DFT results

compound, space group, method, result
Sc₃Zn₅, I4/mmm, r²SCAN, interband ε2 (3 eV) 16; interband ε2 (5 eV) 8.9
Sn4SiAs6, Cc, r2SCAN+rVV10, plasma frequency 0.55 eV; rms Fermi velocity 2.47 ×10⁵ m/s; resistivity times mean free path 456 ×10⁻¹⁶ Ω m²; lowest plasma frequency 0.29 eV; highest plasma frequency 0.83 eV; resistivity times mean free path along best axis 225 ×10⁻¹⁶ Ω m²